Simulation summary

CaNb2O4 (space group Pbcm), fluorine-on-oxygen substitution (F_O), 4d site at (0.49, 0.64, 0.25), at the chemical potential limit giving the lowest defect formation energy; r2SCAN with HSE06 band edges (remark: further charges may be stable); formation energy with the Fermi level at midgap: 1.82 eV
WMoSe4 (space group P-6m2), tungsten vacancy (V_W), in the growth limit that most favours this defect; r2SCAN+rVV10 with HSE06 band edges; formation energy with the Fermi level at midgap: 3.25 eV
TbBi$_{2}$O$_{4}$Br (space group P4/mmm, no. 123), Fe substitutional on Tb, in the growth that favours it most; r2SCAN with HSE06 band edges; formation energy with the Fermi level at midgap: 1.55 eV
SrAgScTe3 (space group Pnma), scandium vacancy (V_Sc), in the growth limit that most favours this defect; r2SCAN+rVV10 with HSE06 band edges (remark: further charges may be stable); formation energy with the Fermi level at midgap: 0.95 eV
natrotantite (Na2Ta4O11), nitrogen-on-oxygen substitution (N_O), 18e site at (0.75, 0, 0.25), most favorable growth conditions for the defect; r2SCAN with HSE06 band edges (remark: further charges may be stable); formation energy with the Fermi level at midgap: 1.86 eV
HoCuS2 (space group Pnma), chlorine-on-sulfur substitution (Cl_S), 4c position, (x, y, z) = (0.3, 0.25, 0.26), growth chemical potentials minimizing the defect's E_form; r2SCAN with HSE06 band edges (remark: further charges may be stable); formation energy with the Fermi level at midgap: 0.87 eV
CdGa4Sb4Se (space group R3m), C on Sb's site, site 3a at 0 0 0.75, in the growth that favours it most; r2SCAN+rVV10 with HSE06 band edges; formation energy with the Fermi level at midgap: 1.68 eV
Sb8Se9S3 (space group P-1), selenium vacancy (V_Se), 2i site at (0.02, 0.31, 0.79), under the growth conditions most favorable for the defect; r2SCAN+rVV10 with HSE06 band edges (remark: further charges may be stable); formation energy with the Fermi level at midgap: 0.87 eV
BaYCuTe3 (space group Cmcm), potassium-on-barium substitution (K_Ba), in the growth limit that most favours this defect; r2SCAN+rVV10 with HSE06 band edges; formation energy with the Fermi level at midgap: -0.21 eV
Sm3Au3Bi4 (space group I-43d), gold vacancy (V_Au), in the growth limit that most favours this defect; r2SCAN+rVV10 with HSE06 band edges; formation energy with the Fermi level at midgap: 0.45 eV
wurtzite CdTe, tellurium vacancy (V_Te), in the growth limit that most favours this defect; r2SCAN+rVV10 with HSE06 band edges; formation energy with the Fermi level at midgap: 1.80 eV
2H-CuAlO2, oxygen vacancy (V_O), in the growth limit that most favours this defect; r2SCAN with HSE06 band edges (remark: further charges may be stable); formation energy with the Fermi level at midgap: 4.34 eV
Ag2HgGeS4 (space group Pc), lanthanum-on-mercury substitution (La_Hg), in the growth limit that most favours this defect; r2SCAN with HSE06 band edges; formation energy with the Fermi level at midgap: 0.92 eV
Mg3Nb6O11 (space group P-3m1), O vacancy, site 2d at 1/3 2/3 0.81, in the growth that favours it most; r2SCAN with HSE06 band edges; formation energy with the Fermi level at midgap: 0.90 eV
IrTe6Br3 (space group R-3c), fluorine-on-bromine substitution (F_Br), μ_i fixed by the host's decomposition phases; r2SCAN+rVV10 with HSE06 band edges; formation energy with the Fermi level at midgap: 0.54 eV
Zn2TeSe (space group I-42d), Te on Zn's site, in the growth that favours it most; r2SCAN+rVV10 with HSE06 band edges; formation energy with the Fermi level at midgap: 2.17 eV
C16H13ClO2S (space group P-1), oxygen vacancy (V_O), 2i site, fractional coordinates 0.31, 0.68, 0.3, in equilibrium with the competing phases the host would decompose into; r2SCAN+rVV10 with HSE06 band edges (remark: Its formation energy is below zero at every Fermi level, so either the crystal takes up this defect in bulk, or a competing phase that would limit it isn't listed); formation energy with the Fermi level at midgap: -1.27 eV
Mg2ZnP2 (space group P3m1), carbon-on-phosphorus substitution (C_P), defect on 1c at 2/3, 1/3, 0.13, in the growth limit where it forms most readily; r2SCAN with HSE06 band edges; formation energy with the Fermi level at midgap: 1.98 eV
BaMg3(CO3)4 (space group R32), nickel-on-magnesium substitution (Ni_Mg), in the growth limit that most favours this defect; r2SCAN with HSE06 band edges (remark: further charges may be stable); formation energy with the Fermi level at midgap: 0.28 eV
Mg3MoN4 (space group Pmn21), interstitial magnesium (Mg_i), μ_i fixed by the host's decomposition phases; r2SCAN with HSE06 band edges (remark: further charges may be stable); formation energy with the Fermi level at midgap: 1.96 eV
BiSc(BO3)2 (space group R-3), bismuth vacancy (V_Bi), in the growth limit that most favours this defect; r2SCAN with HSE06 band edges; formation energy with the Fermi level at midgap: 1.20 eV
DyPtSb (space group F-43m), tellurium-on-antimony substitution (Te_Sb), in the growth limit that most favours this defect; r2SCAN with HSE06 band edges; formation energy with the Fermi level at midgap: 0.72 eV
LaCuS2 (space group P21/c), magnesium-on-copper substitution (Mg_Cu), in the growth limit that most favours this defect; r2SCAN with HSE06 band edges (remark: further charges may be stable); formation energy with the Fermi level at midgap: 1.02 eV
RbIn5S8 (space group C2/m), indium-on-rubidium antisite defect (In_Rb), in the growth limit that most favours this defect; r2SCAN with HSE06 band edges (remark: further charges may be stable); formation energy with the Fermi level at midgap: -0.08 eV